First-principles data

* C36H28CuN2O2 (P-1): r2SCAN+rVV10 N 2p orbital occupancy per atom 3.6, N 2p-band center vs. VBM (occupied states) -5.35 eV, H 1s orbital occupancy per atom 0.7, H 1s-band center vs. VBM (occupied states) -6.18 eV, Cu 3d orbital occupancy per atom 9.3, Cu 3d-band center vs. VBM (occupied states) -2.76 eV
* Sr₄GeBi (C2/c, #15): r2SCAN total spin moment M_spin with spin–orbit coupling (SOC) 0.38 μB per formula unit